| Formula | Space group | Theory | Result |
|---|---|---|---|
| Y3RhGa3Si2 | P-62m | optB88-vdW | conventional cell volume (Z = 1) 173.1 Å³; volume per atom 19.23 Å³ |
| Cd6Te5Se | P31m | PET-OMat-S+D3(BJ) (machine-learned potential) | conventional cell volume (12 atoms) 403.7 Å³; volume per atom 33.64 Å³ |
| Nb7Co | Pm-3 | mBEEF | conventional cell volume 135.1 Å³; number of atoms in the cell 8 |
| NiCo2Pt | P3m1 | HSE | conventional cell volume (Z = 1) 51.60 Å³ |
| Hg2TeS | P-4m2 | r²SCAN | conventional cell volume 122.8 Å³; number of atoms in the cell 4; volume per atom 30.69 Å³ |
| CaMg2Au3 | P4/mmm | HSE | conventional cell volume (6 atoms) 118.7 Å³ |
| V2SiO4 | Fd-3m | GGA-PBE | conventional cell volume 582.4 Å³; number of atoms in the cell 56; volume per atom 10.40 Å³ |
| CuO (cupric oxide) | P42/mmc | MACE-MPA-0 (machine-learned potential) | conventional cell volume 44.75 Å³; number of formula units Z 2 |
| Al4P2AsSb | Amm2 | PET-OMat-S+D3(BJ) (machine-learned potential) | conventional cell volume 366.3 Å³; number of formula units Z 2 |
| Hf6In5Sb | Cmmm | GGA-PBEsol | conventional cell volume (24 atoms) 502.5 Å³ |
| ZrNbAg | P4/nmm | r²SCAN | conventional cell volume (Z = 2) 115.4 Å³ |
| LaPdZnGa2 | F222 | r²SCAN+SOC | conventional cell volume 392.0 Å³; number of atoms in the cell 20; volume per atom 19.60 Å³ |